Calculated properties

Formula  Space group  Theory  Result
Hf₂IrZn  P4/mmm  r²SCAN  (Vxx − Vyy)/Vzz at the Hf site 0.00; EFG tensor eigenvalue Vzz for Zn 2.63 ×10²¹ V/m²; (Vxx − Vyy)/Vzz at the Zn site 0.00
Ca₅MgZn  P4/mmm  r²SCAN  (Vxx − Vyy)/Vzz at the Mg site 0.00